r2SCAN+rVV10 predicts that AgCu2TaSe4 (space group P-42m) has a constant-volume heat capacity (Cv, 50 K) of 72.0 J/(mol K), a constant-volume heat capacity (Cv, 100 K) of 136.0 J/(mol K), a constant-volume heat capacity (Cv, 200 K) of 178.4 J/(mol K), a constant-volume heat capacity (Cv, 298 K) of 189.6 J/(mol K), a constant-volume heat capacity (Cv, 600 K) of 196.8 J/(mol K) and a constant-volume heat capacity (Cv, 1000 K) of 198.4 J/(mol K).

r²SCAN predicts that CaGe$_2$NbO$_7$ (space group C2) has a constant-volume heat capacity (Cv, 50 K) of 33 J/(mol K), a constant-volume heat capacity (Cv, 100 K) of 88 J/(mol K), a constant-volume heat capacity (Cv, 200 K) of 163 J/(mol K), a constant-volume heat capacity (Cv, 298 K) of 204 J/(mol K), a constant-volume heat capacity (Cv, 600 K) of 251 J/(mol K) and a constant-volume heat capacity (Cv, 1000 K) of 265 J/(mol K).

r2SCAN+rVV10 gives orthorhombic potassium tetrathioantimonate (K3SbS4) a constant-volume heat capacity (Cv, 50 K) of 71.2 J/(mol K), a constant-volume heat capacity (Cv, 100 K) of 129.6 J/(mol K), a constant-volume heat capacity (Cv, 200 K) of 172.8 J/(mol K), a constant-volume heat capacity (Cv, 298 K) of 186.4 J/(mol K), a constant-volume heat capacity (Cv, 600 K) of 196.0 J/(mol K) and a constant-volume heat capacity (Cv, 1000 K) of 198.4 J/(mol K).

r²SCAN predicts that SnP$_2$O$_6$ (stannous metaphosphate) (space group Cc) has a constant-volume heat capacity (Cv, 50 K) of 36.9 J/(mol K), a constant-volume heat capacity (Cv, 100 K) of 70.2 J/(mol K), a constant-volume heat capacity (Cv, 200 K) of 116.1 J/(mol K), a constant-volume heat capacity (Cv, 298 K) of 145.8 J/(mol K), a constant-volume heat capacity (Cv, 600 K) of 191.7 J/(mol K) and a constant-volume heat capacity (Cv, 1000 K) of 210.6 J/(mol K).

r2SCAN+U gives SrVO(PO4) (space group C2/c) a constant-volume heat capacity (Cv, 50 K) of 19.2 J/(mol K), a constant-volume heat capacity (Cv, 100 K) of 56.8 J/(mol K), a constant-volume heat capacity (Cv, 200 K) of 109.6 J/(mol K), a constant-volume heat capacity (Cv, 298 K) of 139.2 J/(mol K), a constant-volume heat capacity (Cv, 600 K) of 177.6 J/(mol K) and a constant-volume heat capacity (Cv, 1000 K) of 190.4 J/(mol K).

Experimentally, Ag3Sb (phase not stated) has a heat capacity of 101.7 J/(mol K) (298 K). r²SCAN gives Ag3Sb (space group Pmmn) a constant-volume heat capacity (Cv, 50 K) of 63.6 J/(mol K), a constant-volume heat capacity (Cv, 100 K) of 88.0 J/(mol K), a constant-volume heat capacity (Cv, 200 K) of 96.4 J/(mol K), a constant-volume heat capacity (Cv, 298 K) of 98.4 J/(mol K), a constant-volume heat capacity (Cv, 600 K) of 99.6 J/(mol K) and a constant-volume heat capacity (Cv, 1000 K) of 99.6 J/(mol K).

r²SCAN predicts that Ga$_4$NiY (space group Cmcm) has a constant-volume heat capacity (Cv, 50 K) of 49.2 J/(mol K), a constant-volume heat capacity (Cv, 100 K) of 102.0 J/(mol K), a constant-volume heat capacity (Cv, 200 K) of 134.4 J/(mol K), a constant-volume heat capacity (Cv, 298 K) of 142.2 J/(mol K), a constant-volume heat capacity (Cv, 600 K) of 147.6 J/(mol K) and a constant-volume heat capacity (Cv, 1000 K) of 148.8 J/(mol K).

r²SCAN predicts that Dy$_2$OS$_2$ (space group P2$_1$/c) has a constant-volume heat capacity (Cv, 50 K) of 28.0 J/(mol K), a constant-volume heat capacity (Cv, 100 K) of 63.0 J/(mol K), a constant-volume heat capacity (Cv, 200 K) of 98.0 J/(mol K), a constant-volume heat capacity (Cv, 298 K) of 110.5 J/(mol K), a constant-volume heat capacity (Cv, 600 K) of 121.0 J/(mol K) and a constant-volume heat capacity (Cv, 1000 K) of 123.5 J/(mol K).

r²SCAN gives K2MoO2(P2O7) (space group C2/c) a constant-volume heat capacity (Cv, 50 K) of 56 J/(mol K), a constant-volume heat capacity (Cv, 100 K) of 120 J/(mol K), a constant-volume heat capacity (Cv, 200 K) of 196 J/(mol K), a constant-volume heat capacity (Cv, 298 K) of 241 J/(mol K), a constant-volume heat capacity (Cv, 600 K) of 307 J/(mol K) and a constant-volume heat capacity (Cv, 1000 K) of 332 J/(mol K).

r²SCAN gives weberite-type TaDy$_3$O$_7$ (space group C222$_1$) a constant-volume heat capacity (Cv, 50 K) of 44 J/(mol K), a constant-volume heat capacity (Cv, 100 K) of 101 J/(mol K), a constant-volume heat capacity (Cv, 200 K) of 178 J/(mol K), a constant-volume heat capacity (Cv, 298 K) of 217 J/(mol K), a constant-volume heat capacity (Cv, 600 K) of 256 J/(mol K) and a constant-volume heat capacity (Cv, 1000 K) of 267 J/(mol K).

r2SCAN+U+rVV10 predicts that KFeH4P4O14 (space group P-1) has a constant-volume heat capacity (Cv, 50 K) of 58 J/(mol K), a constant-volume heat capacity (Cv, 100 K) of 137 J/(mol K), a constant-volume heat capacity (Cv, 200 K) of 254 J/(mol K), a constant-volume heat capacity (Cv, 298 K) of 336 J/(mol K), a constant-volume heat capacity (Cv, 600 K) of 470 J/(mol K) and a constant-volume heat capacity (Cv, 1000 K) of 535 J/(mol K).

r²SCAN gives ZrPdKF$_7$ (space group Pnna) a constant-volume heat capacity (Cv, 50 K) of 56 J/(mol K), a constant-volume heat capacity (Cv, 100 K) of 118 J/(mol K), a constant-volume heat capacity (Cv, 200 K) of 186 J/(mol K), a constant-volume heat capacity (Cv, 298 K) of 215 J/(mol K), a constant-volume heat capacity (Cv, 600 K) of 240 J/(mol K) and a constant-volume heat capacity (Cv, 1000 K) of 246 J/(mol K).

r²SCAN predicts that PbSe$_2$O$_5$ (lead diselenite) (space group P2$_1$/c) has a constant-volume heat capacity (Cv, 50 K) of 52.0 J/(mol K), a constant-volume heat capacity (Cv, 100 K) of 92.0 J/(mol K), a constant-volume heat capacity (Cv, 200 K) of 135.2 J/(mol K), a constant-volume heat capacity (Cv, 298 K) of 158.4 J/(mol K), a constant-volume heat capacity (Cv, 600 K) of 185.6 J/(mol K) and a constant-volume heat capacity (Cv, 1000 K) of 194.4 J/(mol K).

r²SCAN gives HfCuKSe$_2$S (space group Cmcm) a constant-volume heat capacity (Cv, 50 K) of 55.2 J/(mol K), a constant-volume heat capacity (Cv, 100 K) of 103.2 J/(mol K), a constant-volume heat capacity (Cv, 200 K) of 134.4 J/(mol K), a constant-volume heat capacity (Cv, 298 K) of 142.2 J/(mol K), a constant-volume heat capacity (Cv, 600 K) of 147.6 J/(mol K) and a constant-volume heat capacity (Cv, 1000 K) of 148.8 J/(mol K).

r2SCAN+rVV10 gives CsPrS2 (space group R-3m) a constant-volume heat capacity (Cv, 50 K) of 38.4 J/(mol K), a constant-volume heat capacity (Cv, 100 K) of 68.8 J/(mol K), a constant-volume heat capacity (Cv, 200 K) of 89.6 J/(mol K), a constant-volume heat capacity (Cv, 298 K) of 94.8 J/(mol K), a constant-volume heat capacity (Cv, 600 K) of 98.4 J/(mol K) and a constant-volume heat capacity (Cv, 1000 K) of 99.2 J/(mol K).

r²SCAN predicts that Ba$_4$B$_2$ON$_4$ (space group Cmce) has a constant-volume heat capacity (Cv, 50 K) of 75 J/(mol K), a constant-volume heat capacity (Cv, 100 K) of 141 J/(mol K), a constant-volume heat capacity (Cv, 200 K) of 192 J/(mol K), a constant-volume heat capacity (Cv, 298 K) of 216 J/(mol K), a constant-volume heat capacity (Cv, 600 K) of 248 J/(mol K) and a constant-volume heat capacity (Cv, 1000 K) of 262 J/(mol K).